Formula & Symmetry & System & Theory & Remark & Result \\
\hline
erbium ruthenium germanide (Er$_3$Ru$_4$Ge$_{13}$) & Pm$\bar{3}$n, no. 223 & - & r²SCAN & - & atomic volume 18.0 Å³ per atom \\
Mn2GaCr3O8 & R-3m & - & r2SCAN+U & - & E$_{VBM}$ − E$_{VBM}$(opposite spin) 0.20 eV; spin splitting between the conduction band edges 0.20 eV \\
calcium magnesium indium sulfide (CaMgIn$_4$S$_8$) & R3m, no. 160 & at 600 K & r²SCAN & - & κ$_L$,a 1.1 W/(m·K); phonon thermal conductivity along b 1.1 W/(m·K); phonon thermal conductivity parallel to c 1.0 W/(m·K) \\
Sr$_3$MnSi$_2$O$_8$ & P$\bar{3}$m1, no. 164 & - & r2SCAN+U & - & stiffness coefficient c$_{11}$ 174 GPa; stiffness coefficient c$_{12}$ 75.2 GPa; stiffness coefficient c$_{13}$ 53.9 GPa; stiffness coefficient c$_{33}$ 253 GPa; stiffness coefficient c$_{44}$ 50.5 GPa; stiffness coefficient c$_{14}$ -6.3 GPa \\
cubic calcium fluoride & - & F–O complex ($\mathrm{F_{i}}$–$\mathrm{O_{F}}$) & HSE & O_F–F_i(+1) has rearranged away from the named sites & charge-state transition level (+1/0) referenced to the VBM 1.68 eV; charge-state transition level (+1/0) under the CBM 7.78 eV \\
Ag$_5$In intermetallic & R32, no. 155 & Mg incorporated on the In sublattice ($\mathrm{Mg_{In}}$), 1 in 4 & HSE & doubtful & DOS within ~0.4 eV of E$_F$ 0.222 states/eV per atom \\
Co$_3$P$_6$O$_{20}$ & C222$_1$, no. 20 & - & r2SCAN+U & - & magnetisation μ$_{0M}$ 0.086 T \\
digallium pentatelluride (Ga$_2$Te$_5$) & C2/m, no. 12 & - & rev-vdW-DF2 & - & atomic volume 31.8 Å³ per atom \\
Ge$_3$As$_2$Te$_6$ & R3m, no. 160 & p-type transport & r2SCAN+SOC & The undoped crystal's own electrons and holes change the coefficient by 10 μV/K or more up to 10²⁰ per cm³ at 300 K, up to 10²⁰ at 600 K and up to 10²⁰ at 900 K, and the second set's often at heavier doping and lower temperature too. Those values hang on the overlap, and on giving electrons and holes the same relaxation time. r2SCAN can close a real gap. HSE06 gives these bands no gap & Seebeck coefficient at 600 K and a carrier concentration of 1e+18 cm⁻³ 36 μV/K; Seebeck coefficient at 600 K and a carrier concentration of 1e+19 cm⁻³ 38 μV/K; Seebeck coefficient at 600 K and a carrier concentration of 1e+20 cm⁻³ 46 μV/K \\
strontium indium rhenium nitride (Sr$_2$InReN$_4$) & P$\bar{1}$, no. 2 & - & r²SCAN & - & stiffness coefficient c$_{44}$ 32.3 GPa; stiffness coefficient c$_{55}$ 43.3 GPa; stiffness coefficient c$_{66}$ 28.6 GPa; stiffness coefficient c$_{14}$ -0.3 GPa; stiffness coefficient c$_{15}$ -7.4 GPa; stiffness coefficient c$_{16}$ 3.6 GPa \\
Be$_4$Te$_3$Se & P$\bar{4}$m2, no. 115 & interstitial Se ($\mathrm{Se_{i}}$) & r2SCAN with HSE06 band edges & further charges may be stable & ZPL (h⁺ capture at q = -2) 2.36 eV; reorganisation energy λ for hole capture by a centre of charge -2 0.97 eV; vertical emission energy for radiative hole capture by the -2 state 1.38 eV; full width at half maximum of the emission band at room temperature for hole capture at charge -2 0.55 eV \\
copper iron vanadium oxide (CuFeVO$_5$) & C2/c, no. 15 & - & r²SCAN & - & largest altermagnetic splitting between spin-up and spin-down bands 0.39 eV; avg. altermagnetic splitting ΔE$_{avg}$ 0.078 eV; stabilization energy of the best altermagnetic state over the best non-altermagnetic state 18.4 meV per magnetic atom \\
zirconium cobalt silicide (ZrCo$_2$Si$_2$) & I4/mmm, no. 139 & - & GGA-PBEsol & - & calculated bandgap energy 0.00 eV \\
MnFe3S4 & P-43m & - & r²SCAN & - & principal EFG component V$_{zz}$ at the Mn site 2.00 ×10²¹ V/m²; EFG asymmetry parameter η at the Mn site 0.23; Mn quadrupolar coupling magnitude 16.0 MHz; highest Mn NQR frequency 4.74 MHz; principal EFG component V$_{zz}$ at the Fe site 9.73 ×10²¹ V/m²; EFG asymmetry parameter η at the Fe site 0.22 \\
K$_7$BaHfNb$_7$O$_{24}$ & R3m, no. 160 & - & r²SCAN & - & crystallographic density D$_x$ 5.09 g/cm3; decomposition energy ΔE$_d$ (compound minus competing phases) -1 meV atom⁻¹; E$_{coh}$ 6.08 eV atom⁻¹ \\
LaIr$_2$B$_2$N & I4/mmm, no. 139 & +1.6% uniaxial strain along [001] & r²SCAN & - & calculated bandgap energy 0.00 eV \\
silver scandium oxide (Ag$_3$ScO$_3$) & P6$_3$/mmc, no. 194 & - & r²SCAN & - & formation energy from the elements -1.28 eV atom⁻¹ \\
lithium tungsten nitride (Li$_3$WN$_3$) & R3m, no. 160 & - & r²SCAN & - & magnetization M 0.00 μB/atom \\
La2MnO5 & P21/c & - & r2SCAN+U & - & occupation n_2p per O atom 4.8; centre of gravity of the occupied O 2p states with respect to the top of the valence band -1.96 eV \\
half-Heusler TiIrSb & - & at 300 K & r²SCAN & - & lattice thermal conductivity 22 W/(m·K); isotopically pure lattice thermal conductivity 22 W/(m·K); κ$_L$ at 100 nm grain size 11 W/(m·K); lattice thermal diffusivity (D$_{lat}$) 11 mm²/s; volumetric heat capacity at constant volume 2.01 MJ/(m³ K); anharmonic phonon line width in % of frequency (heat-capacity-weighted average) 0.44 \\
strontium lanthanum nickel oxide (SrLaNiO$_4$) & I4mm, no. 107 & - & r²SCAN & - & atomic volume 12.9 Å³ per atom \\
Gd$_3$GaO$_6$(110) grown on GaSb(110) & - & - & r2SCAN+rVV10 with HSE06 band edges & 4f levels left out & barrier height for holes going from Gd$_3$GaO$_6$ to GaSb -2.56 eV; barrier height for electrons going from GaSb to Gd$_3$GaO$_6$ 2.15 eV \\
Cu$_2$CaSiTe$_4$ & Fmm2, no. 42 & - & HSE & - & atomic volume 29.8 Å³ per atom \\
BaIr$_4$In$_2$Sn$_4$ intermetallic & I$\bar{4}$2m, no. 121 & - & r²SCAN & - & average Ba Bader charge 1.23 e; average Ir Bader charge -1.14 e; average In Bader charge 0.58 e; average Sn Bader charge 0.55 e \\